{"formula": "Bi2MgPtO6", "sg": "P21/c", "case": "hole carriers", "xc": "r²SCAN + SOC", "maximum S²σ/τ at 300 K [×10¹⁰ W/(m K² s)]": 12, "maximum S²σ/τ at 600 K [×10¹⁰ W/(m K² s)]": 21, "maximum S²σ/τ at 900 K [×10¹⁰ W/(m K² s)]": 25}
{"formula": "LaNbO4 (lanthanum niobate)", "sg": "P2/c", "case": "hole carriers", "xc": "r²SCAN + SOC", "maximum S²σ/τ at 300 K [×10¹⁰ W/(m K² s)]": 12, "maximum S²σ/τ at 600 K [×10¹⁰ W/(m K² s)]": 25, "maximum S²σ/τ at 900 K [×10¹⁰ W/(m K² s)]": 31}
{"formula": "LaWBO6", "sg": "P21", "case": "n-type conduction", "xc": "r²SCAN + SOC", "maximum S²σ/τ at 300 K [×10¹⁰ W/(m K² s)]": 12, "maximum S²σ/τ at 600 K [×10¹⁰ W/(m K² s)]": 22, "maximum S²σ/τ at 900 K [×10¹⁰ W/(m K² s)]": 29}
{"formula": "CuZn2GaTe4", "sg": "I-42m", "case": "hole carriers", "xc": "r²SCAN + SOC", "remark": "The undoped crystal's own electrons and holes change the coefficient by 10 μV/K or more up to 10¹⁸ per cm³ at 900 K, and the second set's often at heavier doping and lower temperature too. Those values hang on the gap, and on giving electrons and holes the same relaxation time. r2SCAN usually makes a gap too narrow. HSE06 gives these bands a gap of 1.54 eV", "maximum S²σ/τ at 300 K [×10¹⁰ W/(m K² s)]": 5.3, "maximum S²σ/τ at 600 K [×10¹⁰ W/(m K² s)]": 16, "maximum S²σ/τ at 900 K [×10¹⁰ W/(m K² s)]": 33}
{"formula": "vlodavetsite (Ca2Al(SO4)2ClF2·4H2O)", "case": "hole carriers", "xc": "HSE06 + SOC", "remark": "The holes are so heavy that they may hop rather than move in bands, which the calculation assumes", "maximum S²σ/τ at 300 K [×10¹⁰ W/(m K² s)]": 1.2, "maximum S²σ/τ at 600 K [×10¹⁰ W/(m K² s)]": 1.1, "maximum S²σ/τ at 900 K [×10¹⁰ W/(m K² s)]": 0.88}
{"formula": "SrSi2", "sg": "P4332", "case": "holes", "xc": "HSE06 + SOC", "(PF/τ)_max (300 K, abs(S) ≥ 100 μV/K) [×10¹⁰ W/(m K² s)]": 10, "(PF/τ)_max (600 K, abs(S) ≥ 100 μV/K) [×10¹⁰ W/(m K² s)]": 29}
{"formula": "SmB3O6 (samarium metaborate)", "sg": "C2/c", "case": "hole carriers", "xc": "HSE06", "maximum S²σ/τ at 300 K [×10¹⁰ W/(m K² s)]": 10, "maximum S²σ/τ at 600 K [×10¹⁰ W/(m K² s)]": 24, "maximum S²σ/τ at 900 K [×10¹⁰ W/(m K² s)]": 33}
{"formula": "Ca3MgO4", "sg": "Cmmm", "case": "n-type conduction", "xc": "r²SCAN + SOC", "maximum S²σ/τ at 300 K [×10¹⁰ W/(m K² s)]": 7.4, "maximum S²σ/τ at 600 K [×10¹⁰ W/(m K² s)]": 26, "maximum S²σ/τ at 900 K [×10¹⁰ W/(m K² s)]": 52}
{"formula": "ZnScRhO4", "sg": "Imma", "case": "electrons", "xc": "HSE06 + SOC", "(PF/τ)_max (300 K, abs(S) ≥ 100 μV/K) [×10¹⁰ W/(m K² s)]": 3.1, "(PF/τ)_max (600 K, abs(S) ≥ 100 μV/K) [×10¹⁰ W/(m K² s)]": 11}
{"formula": "SmOBr (samarium oxybromide)", "sg": "P4/nmm", "case": "n-type conduction", "xc": "HSE06", "(PF/τ)_max (300 K, abs(S) ≥ 100 μV/K) [×10¹⁰ W/(m K² s)]": 3.5}
{"formula": "HfTi2N4", "sg": "Cmcm", "case": "holes", "xc": "r²SCAN + SOC", "remark": "The undoped crystal's own electrons and holes change the coefficient by 10 μV/K or more up to 10²¹ per cm³ at 300 K, up to 10²¹ at 600 K and up to 10²¹ at 900 K, and the second set's often at heavier doping and lower temperature too. Those values hang on the overlap, and on giving electrons and holes the same relaxation time. r2SCAN can close a real gap. HSE06 gives these bands no gap", "maximum S²σ/τ at 300 K [×10¹⁰ W/(m K² s)]": 0.78, "maximum S²σ/τ at 600 K [×10¹⁰ W/(m K² s)]": 4.3, "maximum S²σ/τ at 900 K [×10¹⁰ W/(m K² s)]": 8.5}
{"formula": "Cs2ZrSe3", "sg": "Cmcm", "case": "n-type conduction", "xc": "r²SCAN + SOC", "maximum S²σ/τ at 300 K [×10¹⁰ W/(m K² s)]": 15, "maximum S²σ/τ at 600 K [×10¹⁰ W/(m K² s)]": 24, "maximum S²σ/τ at 900 K [×10¹⁰ W/(m K² s)]": 28}
{"formula": "MoO2Br2 (molybdenum dibromide dioxide)", "sg": "Cc", "case": "hole carriers", "xc": "r²SCAN + SOC", "remark": "The undoped crystal's own electrons and holes change the coefficient by 10 μV/K or more up to 10¹⁸ per cm³ at 900 K, and the second set's often at heavier doping and lower temperature too. Those values hang on the gap, and on giving electrons and holes the same relaxation time. r2SCAN usually makes a gap too narrow. HSE06 gives these bands a gap of 1.98 eV", "(PF/τ)_max (300 K, abs(S) ≥ 100 μV/K) [×10¹⁰ W/(m K² s)]": 12}
{"formula": "1T-hafnium diselenide", "case": "hole carriers", "xc": "HSE06 + SOC", "maximum S²σ/τ at 300 K [×10¹⁰ W/(m K² s)]": 7.6, "maximum S²σ/τ at 600 K [×10¹⁰ W/(m K² s)]": 22, "maximum S²σ/τ at 900 K [×10¹⁰ W/(m K² s)]": 37}
{"formula": "HoAgTe2", "sg": "P-421m", "case": "hole carriers", "xc": "HSE06", "(PF/τ)_max (300 K, abs(S) ≥ 100 μV/K) [×10¹⁰ W/(m K² s)]": 2.6, "(PF/τ)_max (600 K, abs(S) ≥ 100 μV/K) [×10¹⁰ W/(m K² s)]": 23}
{"formula": "PbO (lead(II) oxide)", "sg": "Pnma", "case": "n-type conduction", "xc": "HSE06 + SOC", "maximum S²σ/τ at 300 K [×10¹⁰ W/(m K² s)]": 9.2, "maximum S²σ/τ at 600 K [×10¹⁰ W/(m K² s)]": 28, "maximum S²σ/τ at 900 K [×10¹⁰ W/(m K² s)]": 49}